Computed values

Cs2AmBr5 in No. 62 was studied in r2SCAN+rVV10, where its E_form equals -1.99 eV atom⁻¹.
Within r2SCAN shifted to the HSE06 gap, BaWO2F4 in No. 13 is found to have a nb(589 nm) of 1.69, a refractive index for 589 nm light polarised parallel to the c-axis of 1.71 and an index of refraction for 589 nm light polarized perpendicular to the bc-plane of 1.73.
Within AM05, TaW2 in Fd-3m is found to have an E_form of 0.08 eV atom⁻¹.
Within DFT-PBE, type-I clathrate K4Si23 is found to have a speed of sound for longitudinal waves of 7.63 km s⁻¹, a transverse speed of sound of 4.64 km s⁻¹ and a ΘD of 557 K. As measured, K4Si23 (Pm-3n) has a Debye temperature of 577 K (type-I clathrate).
Fe5IrAl6 in Cmmm was studied in DFT-r2SCAN, where its average volume of iron atoms by Bader partitioning equals 17.2 Å³, its average volume of iridium atoms by Bader partitioning equals 27.6 Å³ and its average volume of aluminum atoms by Bader partitioning equals 6.6 Å³.
Within the Boltzmann equation for a metal (r2SCAN, scaled by Ziman's formula, with PBEsol's spin-orbit correction), ThRhPd2 in No. 123 (spin-orbit: if heavy) is found to have a phonon contribution to the resistivity at 77 K from Ziman's formula with the r2SCAN functional and any spin-orbit coupling (SOC) correction of 2.50 μΩ-cm.
Within r2SCAN with HSE06 band edges, an oxygen-site vacancy (VO) in 3R delafossite YCuO2 (Δμ at the growth limit of lowest defect ΔHf) (remark: further charges may be stable) is found to have an E_f(q = +2, EF = E_VBM) of 1.57 eV, an E_f(q = +1, EF = E_VBM) of 2.58 eV and an E_f(q = 0, EF = E_VBM) of 3.97 eV.
Within DFT-r2SCAN, Ba8IrAu2Zn in No. 10 is found to have a stiffness matrix element C44 of 8.0 GPa, a stiffness matrix element C55 of 10.8 GPa, a stiffness matrix element C66 of 7.8 GPa, a stiffness matrix element C15 of 0.6 GPa, a stiffness matrix element C25 of 0.0 GPa and a stiffness matrix element C35 of 0.8 GPa.
Mg on Cu's site in Cu2ZnSiS4 in Pmn21 (in the growth that favours it most) was studied in r2SCAN with HSE06 band edges, where its defect formation energy with EF halfway between the VBM and CBM equals 1.19 eV.
hexagonal Ti2InN(0001) on top of cubic BeTe(110) was studied in r2SCAN+rVV10 (remark: this method failed a lab check: work of separation), where its work of separation equals 2.14 J m-2.
the β-(AlxGa1−x)2O3 (x = 0.75)–β-Al1.5In0.25Ga0.25O3 heterointerface grown on β-Al1.5In0.25Ga0.25O3(001) was studied in a dielectric-dependent hybrid+SOC, where its CBM of the second layer relative to the first layer equals -0.447 eV, its calculated energy gap of the first layer equals 6.828 eV and its calculated energy gap of the second layer equals 6.341 eV.
Within DFT-PBEsol, CaLuRh2 in P4/mmm is found to have a modulus of rigidity (Hill average) of 44.34 GPa, a modulus of elasticity (Hill average) of 115.6 GPa, an elastic stiffness constant C11 of 166.5 GPa, an elastic stiffness constant C12 of 69.94 GPa, an elastic stiffness constant C13 of 65.82 GPa and an elastic stiffness constant C33 of 146.6 GPa.
Within PET-OMat-S (machine-learned potential), SbTeSe3 in No. 11 (under 1.5 GPa pressure) (remark: doubtful: the cell's symmetry or starting geometry may have kept it from a lower structure) is found to have a mean atomic volume of 29.6 A^3/atom.
The (100) surface of SrInN in P4/nmm (7.7 Å film) was studied in r2SCAN+D3(BJ)-ATM (remark: doubtful), where its work function φ equals 3.08 eV.
Within DFT-r2SCAN, Sc8InS4 in No. 87 is found to have a width of the hyperbolic energy window of 0.00 eV, a CIELAB chroma of 3, a lightness in CIE L*a*b* colour space of 72, a color coordinate a* of -1, a b* component in CIE L*a*b* color space of 3 and a minimum ħω_p over polarizations of 1.61 eV.
Within DFT-r2SCAN, YGaGe in P3m1 is found to have an average volume of yttrium atoms by Bader partitioning of 16.6 Å³, an average volume of gallium atoms by Bader partitioning of 20.9 Å³ and an average volume of germanium atoms by Bader partitioning of 25.5 Å³.